Computed values

Q: What does DFT (r2SCAN) give for Ba2SrPb2O7 (space group Cm)?
A: The ε_∞ (r2SCAN) is 5.27.